Task: estimate the SevenNet-l3i5 (machine-learned potential) result for B1 Ti2 [R3m, no. 160].
Answer: cell volume V (hexagonal axes, 18 atoms) 227.9 Å³ and volume per atom 12.66 Å³

Q: What does DFT (PBEsol) give for Pb1 Se3 Ti1 [P4mm, no. 99]?
A: The cell volume V is 132.8 Å³ and the number of formula units Z is 1.

Q: What does r2SCAN meta-GGA give for rhombohedral aluminum carbide [R-3m, no. 166]?
A: The cell volume V (hexagonal axes) is 240.6 Å³ and the number of formula units Z is 3.

Task: estimate the HSE06 hybrid DFT result for Bi4Zr3O12 [Ccc2].
Answer: cell volume V (Z = 4) 1150 Å³

Q: What does SevenNet-l3i5 (machine-learned potential) give for O7 Ta1 Ti3 [C2221, no. 20]?
A: The cell volume V (44 atoms) is 480.7 Å³.

Q: What does r2SCAN+U+rVV10 give for F12 Mn7 O1 [P-4, no. 81]?
A: The cell volume V is 578.8 Å³, the number of formula units Z is 1 and the volume per atom is 28.94 Å³.

Task: estimate the r2SCAN+rVV10 result for H1 K1 S1 Si1 [Pnma, no. 62].
Answer: cell volume V 346.9 Å³ and number of atoms in the cell 16

Task: estimate the r2SCAN meta-GGA result for Au2 In3 Mg3 [P-62m, no. 189].
Answer: cell volume V 165.0 Å³ and number of atoms in the cell 8

Q: What does r2SCAN meta-GGA give for Ni3VTe2S2 [Cmm2]?
A: The cell volume V is 325.1 Å³ and the number of formula units Z is 2.

Q: What does MACE-MPA-0 (machine-learned potential) give for Co4AgPd3 [R-3m]?
A: The cell volume V (hexagonal axes, 24 atoms) is 329.5 Å³.

Task: estimate the SevenNet-0 (machine-learned potential) result for quartz-type boron arsenate.
Answer: cell volume V (18 atoms) 195.5 Å³ and volume per atom 10.86 Å³

Q: What does r2SCAN meta-GGA give for Tl3NbBr2F6 [P-3m1]?
A: The cell volume V is 272.4 Å³ and the number of atoms in the cell is 12.

Task: estimate the r2SCAN meta-GGA result for B2 Ta5 W4 [P4/mbm, no. 127].
Answer: cell volume V (Z = 4) 654.7 Å³

Q: What does HISS give for Sc3SiSe2 [Immm]?
A: The cell volume V is 243.4 Å³ and the number of formula units Z is 2.

Q: What does MACE-MPA-0 (machine-learned potential) give for PdSe2 [Pa-3]?
A: The cell volume V (12 atoms) is 245.0 Å³.

Q: What does optB88-vdW give for CdI2-type hafnium disulfide?
A: The cell volume V is 66.57 Å³ and the number of atoms in the cell is 3.

Task: estimate the MACE-MPA-0 (machine-learned potential) result for gray tin (tin).
Answer: cell volume V (8 atoms) 286.4 Å³

Task: estimate the DFT (PBE) result for Gd1 Mg7 [Im-3m, no. 229].
Answer: cell volume V 393.1 Å³ and number of atoms in the cell 16

Task: estimate the r2SCAN meta-GGA result for Au1 Bi1 O3 [Pnma, no. 62].
Answer: cell volume V (Z = 4) 299.0 Å³

Q: What does HSE06+D3 give for carbon tetraiodide [I-42m, no. 121]?
A: The cell volume V is 406.9 Å³ and the number of atoms in the cell is 10.

Task: estimate the DFT (PBE) result for rocksalt tin telluride [Fm-3m, no. 225].
Answer: cell volume V 265.0 Å³ and number of formula units Z 4

Task: estimate the HSEsol result for Cu1 Mg3 Rb1 Te4 [Pm, no. 6].
Answer: cell volume V (9 atoms) 317.8 Å³

Task: estimate the vdW-DF-cx result for Mo1 Ti1 [Pm-3m, no. 221].
Answer: cell volume V 30.65 Å³, number of atoms in the cell 2 and volume per atom 15.32 Å³

Q: What does DFT (PBEsol) give for Pb2 Te3 [P1, no. 1]?
A: The cell volume V (10 atoms) is 322.2 Å³.